First-principles data

| crystal | symmetry | case | theory | lattice thermal conductivity (LTC) along the highest-LTC direction, HSE06-BTE, 300 K [W m-1 K-1] | mean phonon thermal conductivity κph at 300 K for isotopically pure material (Boltzmann transport, HSE06) [W m-1 K-1] | four-phonon scattering rate normalized to the total rate for heat-carrying phonons at 300 K (BTE at the HSE06 level) [%] | phonon mean free path at 50% cumulative lattice thermal conductivity at 300 K (BTE, HSE06) [nm] | a-axis lattice thermal conductivity at 300 K (BTE, HSE06) [W m-1 K-1] | HSE06-BTE κl ∥ b at 300 K [W m-1 K-1] |
|---|---|---|---|---|---|---|---|---|---|
| trigonal CaNiCo2O6 | P-31m | temperature: 300 | HSE06 hybrid DFT | 53.45 | 39.79 | 4.7 | 52.2 | 53.45 | 53.45 |